Within DFT-LDA, Y2Ag2S2TeSe (space group P1) is found to have a cell volume of 181.6 Å³, a number of formula units Z of 1 and a volume per atom of 22.70 Å³. Within DFT (PBE), MgPt<sub>3</sub>H (space group #221) is found to have a volume of the conventional unit cell of 65.45 Å³ and a number of atoms in the cell of 5. PbSi5 (space group C2/m) was studied in PET-OMat-S (machine-learned potential), where its unit cell volume (Z = 4) equals 559.8 Å³. ZrPdSi<sub>2</sub> (space group #31) was studied in PET-MAD-S 1.6 (machine-learned potential), where its cell volume V equals 125.0 Å³ and its number of atoms in the cell equals 8. Ag<sub>2</sub>Mg<sub>2</sub>CO (space group #160) was studied in SevenNet-l3i5 (machine-learned potential), where its unit cell volume (hexagonal axes, 18 atoms) equals 289.6 Å³ and its volume per atom equals 16.09 Å³. CaZnOS (space group Cmc21) was studied in MACE-MPA-0 (machine-learned potential), where its volume of the conventional unit cell (Z = 4) equals 282.9 Å³. Within PET-OMat-S (machine-learned potential), Li<sub>3</sub>NbS<sub>4</sub> (space group #215) is found to have a cell volume of 225.6 Å³, a number of formula units Z of 1 and a volume per atom of 28.20 Å³. Within r2SCAN meta-GGA, MnHf<sub>29</sub>N<sub>40</sub> (space group #8) is found to have a conventional cell volume of 1838 Å³ and a number of formula units Z of 2. Within mBEEF, gallium niobate (space group #216) is found to have a volume of the unit cell (Z = 4) of 591.6 Å³. Ba<sub>3</sub>PbW<sub>2</sub>O<sub>6</sub>F<sub>8</sub> (space group #1) was studied in PET-OMat-S (machine-learned potential), where its unit cell volume (20 atoms) equals 329.6 Å³. Within rMS-RPBEl, SrNiH<sub>6</sub> (space group #166) is found to have a unit cell volume (hexagonal axes, 24 atoms) of 237.7 Å³ and a volume per atom of 9.902 Å³. SnGeAs2Se2 (space group Pnna) was studied in PET-OMat-S+D3(BJ) (machine-learned potential), where its conventional cell volume equals 648.0 Å³ and its number of atoms in the cell equals 24.